With r2SCAN+rVV10 shifted to the HSE06 gap, we obtain for Zr2At3Br3 (space group P-62m) a refractive index for 589 nm light polarised normal to the c axis of 2.40 and a refractive index n in the crystallographic c direction at λ = 589 nm of 1.06. With r2SCAN+rVV10 shifted to the HSE06 gap, we obtain for Cs3NdBi2Te6 (space group C2/m) a refractive index n for 589 nm light polarised normal to (001) of 3.18, a b-axis refractive index at 589 nm of 3.84 and a real part of the refractive index for E ∥ a at 589 nm of 3.86. With r2SCAN+rVV10 shifted to the HSE06 gap, we obtain for CH3NH3SnCl3 (space group #6) a principal index of refraction at λ = 589 nm with vibration direction 32° from c of 1.97, a 589 nm refractive index along an indicatrix axis inclined at 23° to a of 2.08 and a b-axis refractive index at 589 nm of 2.20. Calculations on Pb4(CO3)Cl6·H2O (space group #11) with r2SCAN+rVV10 shifted to the HSE06 gap yield a principal index of refraction at λ = 589 nm with vibration direction 38° from c of 2.13, a b-axis refractive index at 589 nm of 2.18 and a 589 nm refractive index along an indicatrix axis inclined at 40° to a of 2.20. Calculations on YInSnCl6 (space group #149) with r2SCAN+rVV10 shifted to the HSE06 gap yield a refractive index for 589 nm light polarised normal to the c axis of 2.04 and a refractive index n in the crystallographic c direction at λ = 589 nm of 1.98. Calculations on β-K2Hg3Ge2S8 with r2SCAN+rVV10 shifted to the HSE06 gap yield a b-axis refractive index at 589 nm of 2.24, a 589 nm refractive index along an indicatrix axis inclined at 40° to a of 2.46 and a principal index of refraction at λ = 589 nm with vibration direction 44° from c of 2.54. With r2SCAN+rVV10 shifted to the HSE06 gap, we obtain for Cs2SiBrCl5 (space group I4mm) a refractive index for 589 nm light polarised normal to the c axis of 1.77 and a refractive index n in the crystallographic c direction at λ = 589 nm of 1.79. Calculations on AgHg2RhF8 (space group P2/m) with r2SCAN+rVV10 shifted to the HSE06 gap yield a 589 nm refractive index along an indicatrix axis inclined at 32° to a of 1.85, a b-axis refractive index at 589 nm of 1.96 and a principal index of refraction at λ = 589 nm with vibration direction 43° from c of 2.01.